Calculated properties

- Ca2Rh4Ga3Sn (No. 115): DFT (r2SCAN) energy above hull 40 meV/atom, cohesive energy 4.49 eV/atom, states at Fermi level 0.46 per eV per atom, unenhanced Sommerfeld coefficient 11.0 mJ/(mol K²), density 7.21 g/cm³, formation energy with spin-orbit coupling -0.716 eV/atom
- RhRu (Pm-3m): PBEsol+DMFT electronic heat capacity coefficient γ 17.816 mJ/(mol K²)